DFT results

[r2SCAN] TiRh5Si (space group P4/mmm): unit cell volume = 99.40 Å³, number of formula units Z = 1
[MACE-MPA-0 (machine-learned potential)] Sr2CdTeO6 (space group Fm-3m): unit cell volume (Z = 4) = 580.1 Å³
[r2SCAN] Co3Si2 (space group R-3m): unit cell volume (hexagonal axes) = 351.1 Å³, number of formula units Z = 6
[vdW-DF3-opt2] PdCd2 (space group P-3m1): unit cell volume = 56.23 Å³, number of atoms in the cell = 3
[SevenNet-0 (machine-learned potential)] ordered Sn0.25Si0.75O2 (space group Imm2): unit cell volume = 438.3 Å³, number of atoms in the cell = 48, volume per atom = 9.131 Å³
[r2SCAN] Cs2Ga2O(BO3)2 (space group P21/c): unit cell volume (Z = 4) = 847.6 Å³, volume per atom = 16.30 Å³
[PBEsol] ScBN2 (space group P4/mmm): unit cell volume = 36.49 Å³, number of atoms in the cell = 4
[r²SCAN+rVV10] Cs3Li2CuTe3 (space group Cmme): unit cell volume (Z = 4) = 1192 Å³
[r²SCAN+rVV10] chalcopyrite AgAlS2 (space group I-42d): unit cell volume = 335.0 Å³, number of formula units Z = 4, volume per atom = 20.94 Å³
[HSE06] zinc disulfide (space group Pnnm): unit cell volume = 108.8 Å³, number of formula units Z = 2
[r2SCAN] K4BaSi3O9 (space group Ama2): unit cell volume (Z = 4) = 1083 Å³, volume per atom = 15.92 Å³
[r2SCAN] wurtzite zinc(II) sulfide: unit cell volume = 78.35 Å³, number of formula units Z = 2, volume per atom = 19.59 Å³